Calculated properties

AgPb3 (space group Pm-3m, #221) by DFT (PBE) → cell volume (Z = 1) 113.5 Å³
Fe2CoPt3 (space group P2/m, #10) by DFT (PBEsol) → unit cell volume 79.75 Å³, number of formula units Z 1
V2W2CN3 (space group Pmm2, #25) by MACE-MPA-0 (machine-learned potential) → unit cell volume (Z = 1) 76.20 Å³
Ta2WTi (space group P4/mmm, #123) by DFT (r2SCAN) → volume of the unit cell (4 atoms) 68.88 Å³
Ag (space group Fm-3m) by SevenNet-l3i5 (machine-learned potential) → cell volume (4 atoms) 72.28 Å³
Na2SrGdF8 (space group I-4m2) by DFT (r2SCAN) → unit cell volume (24 atoms) 340.6 Å³
ScPt2Al (space group P63/mmc, #194) by DFT (r2SCAN) → cell volume V (8 atoms) 135.8 Å³
MgVPd2 (space group P4/mmm, #123) by mBEEF → unit cell volume 58.43 Å³, number of formula units Z 1, volume per atom 14.61 Å³